Q: What does r2SCAN+rVV10 give for C8H12N2O4 (P-1, No. 2)?
A: The average electron effective mass is 7.40 mₑ.

Q: What does MS2 give for Na2BiH (I4mm, No. 107)?
A: The average electron effective mass is 0.11 mₑ.

Q: What does r2SCAN+rVV10 give for Na2SnSe3 (P2_1/c, No. 14)?
A: The average electron effective mass is 0.36 mₑ.

Task: estimate the r2SCAN+rVV10 result for lead monoselenide (PbSe) (Cmcm, No. 63).
Answer: average electron effective mass 0.21 mₑ
Experimentally, PbSe (Fm-3m) has an electron mass of 0.3 m_e (density-of-states).